Compound  Symmetry  Case  Method  Result
SrCaSi  Pnma  interstitial Si, in the growth that favours it most  r2SCAN with HSE06 band edges  formation energy at the VBM for charge state +4 1.57 eV; formation energy at the VBM for charge state +3 1.41 eV; formation energy at the VBM for charge state +2 1.01 eV; formation energy at the VBM for charge state +1 1.27 eV; formation energy at the VBM for charge state 0 1.96 eV; formation energy at the VBM for charge state -1 2.74 eV
Cu4Ni3Hf2  C2/m, no. 12  -  r²SCAN  absorption cross section per particle volume (C_abs/V) for a small sphere immersed in water, 400 to 700 nm 16 μm²/μm³; absorption cross section per particle volume (C_abs/V) for a small sphere immersed in water, 700 to 1350 nm 3.8 μm²/μm³